Simulation summary

Task: estimate the HSE06+D3 result for CsSrSb (space group Pnma).
Answer: volume of the unit cell 494.5 Å³ and number of formula units Z 4

Task: estimate the r2SCAN+SOC result for Zn2CuGe (space group Pmm2, orthorhombic).
Answer: cell volume V (4 atoms) 58.75 Å³

Q: What does DFT (r2SCAN) give for Sc3O4 (space group I4/mmm, tetragonal)?
A: The cell volume V (14 atoms) is 163.2 Å³ and the volume per atom is 11.66 Å³.

Q: What does DFT (r2SCAN) give for YLi5O4 (space group P2/m, monoclinic)?
A: The unit cell volume is 97.20 Å³ and the number of formula units Z is 1.

Q: What does DFT (r2SCAN) give for GdNi2 (space group Fd-3m)?
A: The conventional cell volume is 363.9 Å³ and the number of formula units Z is 8.

Q: What does DFT (r2SCAN) give for VO (space group P4/nmm, tetragonal)?
A: The volume of the unit cell is 35.13 Å³, the number of atoms in the cell is 4 and the volume per atom is 8.783 Å³.

Q: What does r2SCAN-L give for GaAg3Ca (space group I4mm, tetragonal)?
A: The unit cell volume is 213.0 Å³ and the number of atoms in the cell is 10.

Task: estimate the DFT (r2SCAN) result for c-BP.
Answer: cell volume V 93.36 Å³, number of formula units Z 4 and volume per atom 11.67 Å³

Q: What does SevenNet-l3i5 (machine-learned potential) give for Cs2Se3 (space group Cmc21) (remark: doubtful: it relaxed to a cell whose proportions differ from the given one's by over 8%)?
A: The unit cell volume (20 atoms) is 816.9 Å³.

Q: What does PBE+U give for FeCd2Ge2O7 (space group P-421m, tetragonal)?
A: The unit cell volume (24 atoms) is 341.0 Å³ and the volume per atom is 14.21 Å³.

Q: What does DFT (r2SCAN) give for Mo2Ti2C3 (space group R-3m, rhombohedral)?
A: The unit cell volume (hexagonal axes) is 232.7 Å³ and the number of formula units Z is 3.

Q: What does r2SCAN+rVV10 give for BiAgSrTe3 (space group P21/m, monoclinic)?
A: The unit cell volume is 388.1 Å³ and the number of formula units Z is 2.

Task: estimate the optB88-vdW result for KCu4S3 (space group P4/mmm).
Answer: volume of the conventional unit cell (8 atoms) 140.3 Å³

Q: What does DFT (PBE) give for cubic MoZnSr2O6?
A: The unit cell volume (40 atoms) is 515.0 Å³.

Q: What does DFT (r2SCAN) give for Ru4C (space group P-3m1, trigonal)?
A: The conventional cell volume is 956.0 Å³ and the number of formula units Z is 16.

Task: estimate the DFT (r2SCAN) result for Al4TeS3 (space group Pm-3m, cubic).
Answer: unit cell volume (8 atoms) 155.3 Å³